Simulation summary

ZnTe, doped with 10^19.7 cm⁻³ Li, grown at 900 °C with anion share 1 by VASP (PBEsol with hybrid band edges) -> log₁₀(p/cm⁻³) 18.67, acceptor binding energy 0.0447 eV, log10 of the solubility limit in cm⁻³ 20.90, supersaturation (μ − μ<sub>sat</sub>) -0.189 eV
10^18.4 cm⁻³ Al-doped 4H-SiC from growth at 1650 °C and anion share 1 by HSE06 defect energies in mass action -> log₁₀(p/cm⁻³) 17.34, log10 of the compensating charge density in e/cm³ 12.8, supersaturation (μ − μ<sub>sat</sub>) -0.837 eV
CuGaSe<sub>2</sub> containing 10^20.2 Be atoms/cm³, grown at 950 °C, anion richness 0 (0 = anion-poor, 1 = anion-rich) and copper share 0.4 by our DFT code (r²SCAN) -> log₁₀(p/cm⁻³) 20.49, acceptor binding energy 0.0408 eV, supersaturation (μ − μ<sub>sat</sub>) -0.250 eV
GaSb, doped with 10^20.1 cm⁻³ Zn, grown at 400 °C with anion share 0.8 and 10^−1 bar of hydrogen, annealed at 400 °C by VASP (PBEsol with hybrid band edges) -> log₁₀(p/cm⁻³) 20.10, log10 of the compensating charge density in e/cm³ 15.77, log10 of the solubility limit in cm⁻³ 20.12, supersaturation (μ − μ<sub>sat</sub>) -0.00854 eV